Simulation summary

| formula | space group | functional | remark | result |
|---|---|---|---|---|
| GaPd2La2As | P-6m2, hexagonal | DFT-r2SCAN | - | cell volume V 137.9 Å³; number of atoms in the cell 6; volume per atom 22.98 Å³ |
| ordered Ga0.5Al0.5P | Pmc21, orthorhombic | DFT (LDA) | - | unit cell volume 158.6 Å³; number of atoms in the cell 8 |
| Bi2MnCa | P4/nmm, tetragonal | DFT-PBEsol | not the ground state | conventional cell volume (8 atoms) 206.5 Å³ |
| AlGa2BaLiN4 | I4/m, tetragonal | r2SCAN+rVV10 | - | cell volume 897.8 Å³; number of atoms in the cell 72 |
| Ga27As25N2 | P1, triclinic | DFT-r2SCAN | - | unit cell volume 1171 Å³; number of formula units Z 1 |
| HfSiO4 | F-43m | SevenNet-0 (machine-learned potential) | - | conventional cell volume 559.7 Å³; number of atoms in the cell 24 |
| Zn3Zr | P63/mmc, hexagonal | DFT-PBEsol | - | volume of the unit cell (Z = 2) 125.4 Å³ |
| OsCs2O2Cl4 | I4/mmm, tetragonal | DFT-r2SCAN | - | volume of the conventional unit cell 524.3 Å³; number of formula units Z 2; volume per atom 29.13 Å³ |